MgBeB14 (space group Imma) | DFT-r2SCAN | electron density of states mass 1.4 m_e | effective density of conduction states at 300 K 4e+19 per cm³ | distance to the next conduction band 1.32 eV | hole mass 0.84 m_e | hole density of states mass 2.1 m_e | effective density of valence states at 300 K 7.6e+19 per cm³
Li9Mn10O20 (space group P-1) | r2SCAN+U | energy of formation -2.13 eV per atom
tetragonal SrC2, electrons in the conduction band | HSE06 with spin–orbit coupling | Seebeck coefficient at 900 K (doping 1e+18 per cm³) -616 μV/K | Seebeck coefficient at 900 K (doping 1e+19 per cm³) -419 μV/K | Seebeck coefficient at 900 K (doping 1e+20 per cm³) -227 μV/K | Seebeck coefficient at 900 K (doping 1e+21 per cm³) -76 μV/K
VNbGaC (space group P6_3/mmc), disordered solid solution | DFT-r2SCAN | mixing energy 33.4 meV/atom | interaction parameter 0.267 eV per shared site | density 7.11 g/cm³ | volume above Vegard's law 0.8 %
Ba2MgGa2P4 (space group C2/m) | DFT-r2SCAN | energy above hull 72 meV/atom | cohesive energy 3.66 eV/atom | density 4.36 g/cm³
MoTaO4 (space group P2/m) | r2SCAN+D3(BJ) | volume 12.9 Å³ per atom
Hf6Zn4InPb (space group I4/mmm), +3% biaxial strain in the (001) plane | SCAN+rVV10 | density of states within about 0.4 eV of the Fermi level 0.726 states/eV per atom
Mo4C (space group P-3m1) | DFT-r2SCAN | energy of formation 0.22 eV per atom
Co4CuGa11 (space group P2/m) | DFT-r2SCAN | net moment 0.10 μB per atom
BeS(110) with an AuSn(0001) overlayer | r2SCAN+rVV10 | shortest distance across 2.35 Å | interface dipole -0.71 eV
Rb2Au6SnPb (space group R3m) | WC (remark: doubtful: it includes the strain energy of another functional's geometry) | energy of formation -0.09 eV per atom
C28H24N2S2 (space group P-1) | r2SCAN+rVV10 | mean Bader charge (C) 0.01 e | mean Bader charge (H) 0.06 e | mean Bader charge (N) -0.83 e | mean Bader charge (S) 0.07 e
GeSbS3 (space group R-3) | rVV10 | hole mass (harmonic mean over directions) 0.400 m_e
Ba4Sr2Ca3(001) slab (space group C2/m), 9.9 Å film | DFT-HSE06 | theoretical band gap 0.00 eV
NaTmZnS3 (space group R3m) | r2SCAN+rVV10 | energy of formation -1.73 eV per atom
HfIn2 (space group Pnma) | DFT-r2SCAN | states at the Fermi level per eV per atom of its element (Hf 5d) 0.61 | states at the Fermi level per eV per atom of its element (In 5s) 0.024 | states at the Fermi level per eV per atom of its element (In 5p) 0.12
PdCo2InSb (space group P3m1) | MACE-MPA-0 (machine-learned potential) | elastic constant C44 51.51 GPa | Poisson's ratio (Hill average) 0.323 | longitudinal speed of sound in a polycrystal 4.429 km/s | transverse speed of sound in a polycrystal 2.263 km/s | elastic Debye temperature 296.6 K
CdI2-type PtO2 | r2SCAN with spin–orbit coupling | undoped Seebeck coefficient with scattering by density of states (900 K) -629 μV/K
La8Rh3Ir (space group Cm) | DFT-r2SCAN | electrons per atom (filled shells, La 5d) 2.1 | band centre from the Fermi level (filled shells, La 5d) -1.78 eV | electrons per atom (filled shells, La 4f) 0.2 | band centre from the Fermi level (filled shells, La 4f) -2.08 eV | electrons per atom (filled shells, Rh 4d) 8.3 | band centre from the Fermi level (filled shells, Rh 4d) -2.75 eV
Hf2RhGe (space group P2_1/m) | DFT-r2SCAN | interband ε2 (3 eV) 14 | interband ε2 (5 eV) 11
La6Pd13Zn4 (space group Im-3m) | DFT-r2SCAN | vibrational free energy (50 K) 19 meV/atom | vibrational free energy (100 K) 13 meV/atom | vibrational free energy (200 K) -14 meV/atom | vibrational free energy (298 K) -53 meV/atom | vibrational free energy (600 K) -218 meV/atom | vibrational free energy (1000 K) -495 meV/atom
C12H10Co2O11S2 (space group C2/c) | r2SCAN+rVV10 | energy above hull 159 meV/atom | cohesive energy 5.09 eV/atom | density 2.26 g/cm³
In2Ga2BAs5 (space group I-4m2), +4.5% uniaxial strain along [110], other dimensions held | DFT-HSE06 | theoretical smallest direct gap 0.270 eV
RbCd(NO2)3 (space group R3) | DFT-r2SCAN | mean Bader charge (Rb) 0.92 e | mean Bader charge (Cd) 1.32 e | mean Bader charge (N) 0.49 e | mean Bader charge (O) -0.62 e
Ni5InSe (space group P4/mmm) | DFT-r2SCAN | nearest neighbours (Ni–Se) 2.35 Å | nearest neighbours (Ni–In) 2.62 Å | nearest neighbours (Ni–Ni) 2.62 Å
InS (space group Pnnm), at 600 K | DFT-r2SCAN | median speed (heat carriers along the best direction) 1.6 km/s | median lifetime (heat carriers along the best direction) 15 ps
NiRu4Ir4 (space group I4/mmm), 193Ir Mössbauer spectrum | DFT-r2SCAN | isomer shift against Ir metal (Ir) 0.70 mm/s
TiAlB4 (space group P6/mmm) | isotropic Eliashberg theory in r2SCAN | superconducting temperature by isotropic Eliashberg theory in r2SCAN 0.0 K
PrBi (space group P4/mmm) | r2SCAN+rVV10 | states at the Fermi level per eV per atom of its element (Pr 5d) 0.37 | states at the Fermi level per eV per atom of its element (Bi 6s) 0.009 | states at the Fermi level per eV per atom of its element (Bi 6p) 0.13
TaB (space group Cmcm), partner: MgO(001) | a learned potential, on a structure that it relaxed and DFT didn't | work of adhesion to MgO(001) by a learned potential, on a structure that it relaxed and DFT didn't 1.40 J/m² | wetting ratio with MgO(001) by a learned potential, on a structure that it relaxed and DFT didn't 0.15 | energy of the interface with MgO(001) by a learned potential, on a structure that it relaxed and DFT didn't 4.40 J/m²
Zr6C5O (space group C2/m) | DFT-r2SCAN | mean Bader basin volume (Zr) 11.6 Å³ | mean Bader basin volume (C) 14.6 Å³ | mean Bader basin volume (O) 12.1 Å³
Sr2AgIn3Al4 (space group P-4m2) | DFT-r2SCAN | electrons per atom (filled shells, Al 3p) 2.3 | band centre from the Fermi level (filled shells, Al 3p) -2.92 eV